Computed values

r2SCAN meta-GGA predicts that monoclinic Pd2Ni2TiZrHfAs4 [Pm] has a Vzz at the Hf nucleus of -13.4 ×10²¹ V/m², an EFG asymmetry parameter η at the Hf site of 0.78, a magnitude of CQ(Hf) of 1091 MHz, a highest nuclear quadrupole resonance frequency of hafnium of 219 MHz, a Vzz at the Zr nucleus of -3.22 ×10²¹ V/m² and an EFG asymmetry parameter η at the Zr site of 0.14.